Calculated properties

compound & space group & functional & remark & result \\
\hline
Li$_{7}$Cu$_{3}$AlGe$_{4}$ & P$\bar{4}$3m, No. 215 & r2SCAN+rVV10 & - & net moment per formula unit 0.00 μB \\
PtNi$_{2}$Ga & P4/mmm, No. 123 & HSEsol & - & total spin moment 1.16 μB/formula unit \\
Li$_{3}$AgNb$_{4}$O$_{12}$ & R3, No. 146 & r2SCAN+rVV10 & - & magnetic moment per formula unit 0.00 μB \\
Y$_{15}$VO$_{16}$(O$_{2}$)$_{8}$ & Cm, No. 8 & r²SCAN & the magnetic order is undecided & magnetic moment 2.00 μB per formula unit \\
RbLi2Te & R3m & r2SCAN+rVV10 & - & total magnetic moment per formula unit 0.00 μB \\
CoGa$_{3}$ & P4$_{2}$/mnm, No. 136 & AM05 & - & net magnetic moment 0.00 μB per formula unit \\
BaIn$_{2}$O$_{4}$ & Fd$\bar{3}$m, No. 227 & PBEsol & - & total spin moment 0.00 μB/formula unit \\
HoYSc$_{2}$O$_{6}$ & Amm2, No. 38 & optB86b-vdW & 4f moments left out & total spin moment 0.00 μB/formula unit \\
Ba$_{16}$CeHf$_{7}$O$_{32}$ & P4/mmm, No. 123 & PBE0 & - & total spin moment 0.00 μB/formula unit \\
HfFe$_{6}$Ge$_{6}$ & P6/mmm, No. 191 & r²SCAN & - & total spin moment 0.00 μB per formula unit \\
YbGd$_{2}$In$_{3}$ & P$\bar{3}$m1, No. 164 & mBEEF & 4f moments left out; another spin order may be lower & magnetic moment per formula unit 14.89 μB \\
MnCo2Sn & Fm-3m & HSE12s & - & total magnetic moment 8.18 μB per formula unit \\